HSE06 hybrid DFT gives the (001) face of RbSbO2 (space group C2/c) (slab thickness = 9.3 Å) a surface ionisation energy of 4.9 eV.